Calculated properties

r2SCAN+U gives Cs$_{2}$USBr$_{5}$ [I4mm] a sizes of spin moments (with spin-orbit coupling, U) of 1.09 μB.
r2SCAN+rVV10 predicts that K₂NaPuBr₆ [P2₁/c, no. 14] has a sizes of spin moments (with spin-orbit coupling, Pu) of 4.62 μB and a net spin moment (with spin-orbit coupling) of 4.85 μB per formula unit.
r2SCAN+U predicts that Rb$_{2}$WF$_{7}$ [C2/c] has a sizes of spin moments (with spin-orbit coupling, W) of 0.46 μB and a net spin moment (with spin-orbit coupling) of 0.98 μB per formula unit.
r2SCAN+U+rVV10 gives Cs2PbNiCl6 [Fm-3m] a sizes of spin moments (with spin-orbit coupling, Ni) of 1.66 μB.
r2SCAN+rVV10 gives Ag2SbF8 [C2/m] a sizes of spin moments (with spin-orbit coupling, Ag) of 0.30 μB and a net spin moment (with spin-orbit coupling) of 0.97 μB per formula unit.
r2SCAN+U+rVV10 predicts that K$_{3}$Mn$_{2}$I$_{2}$Cl$_{5}$ [I4/mmm] has a sizes of spin moments (with spin-orbit coupling, Mn) of 4.45 μB.
r²SCAN predicts that Rb2GdIrO6 [Fm-3m] has a sizes of spin moments (with spin-orbit coupling, Gd) of 6.81 μB and a sizes of spin moments (with spin-orbit coupling, Ir) of 0.58 μB.
r²SCAN gives Hf$_{2}$TiIn [I4/mmm] a sizes of spin moments (with spin-orbit coupling, Ti) of 0.70 μB.